Simulation summary

Y12Fe6In (Im-3); r2SCAN + spin-orbit coupling; m_orb(Y) for M ∥ a: -0.003 Bohr magnetons; m_orb(Fe) for M ∥ a: 0.040 Bohr magnetons
Ti3Fe2Co (P4/mmm); r2SCAN + spin-orbit coupling; Co orbital moment for magnetization along the c axis: 0.039 Bohr magnetons; m_orb(Co) for M ∥ a: 0.039 Bohr magnetons
VMnFe2 (F-43m); r2SCAN + spin-orbit coupling; m_orb(V) for M ∥ a: -0.025 Bohr magnetons; m_orb(Mn) for M ∥ a: 0.009 Bohr magnetons
Gd2Mn3Sb4S12 (P-1); r2SCAN + spin-orbit coupling; m_L(Gd) with the spin axis along [0.04 0.31 1]: 0.013 Bohr magnetons; m_L(Gd) with the spin axis along [0.13 1 −0.16]: 0.015 Bohr magnetons
BaLaCo4P4 (P4/mmm); r2SCAN + spin-orbit coupling; m_orb(La) for M ∥ a: -0.001 Bohr magnetons
ScHf2Co3 (P4/mmm); r2SCAN + spin-orbit coupling; Sc orbital moment for magnetization along the c axis: -0.002 Bohr magnetons
Ni3CuN (Pm-3m); r2SCAN + spin-orbit coupling; m_orb(Ni) for M ∥ a: 0.025 Bohr magnetons; m_orb(N) for M ∥ a: 0.003 Bohr magnetons
La2FeIr3P4 (P-4m2); r2SCAN + spin-orbit coupling; m_orb(Fe) for M ∥ a: 0.110 Bohr magnetons
Y12Fe6Zn (Im-3); r2SCAN + spin-orbit coupling; m_orb(Y) for M ∥ a: -0.003 Bohr magnetons; m_orb(Fe) for M ∥ a: 0.039 Bohr magnetons
MoCrNi6 (Fmmm); r2SCAN + spin-orbit coupling; m_orb(Mo) for M ∥ a: -0.004 Bohr magnetons
NbFeIrPt (I-4m2); r2SCAN + spin-orbit coupling; Fe orbital moment for magnetization along the c axis: 0.057 Bohr magnetons
BaSrBiFeO6 (F-43m); r2SCAN + spin-orbit coupling; m_orb(Fe) for M ∥ a: 0.014 Bohr magnetons
WFe2 (Fd-3m); r2SCAN + spin-orbit coupling; m_orb(W) for M ∥ a: -0.032 Bohr magnetons; m_orb(Fe) for M ∥ a: 0.082 Bohr magnetons
NbV4Sn (F-43m); r2SCAN + spin-orbit coupling; m_orb(V) for M ∥ a: -0.004 Bohr magnetons
BaCa2VF8 (P2/m); r2SCAN + spin-orbit coupling; μ_orb of V (spins ∥ b): -0.029 Bohr magnetons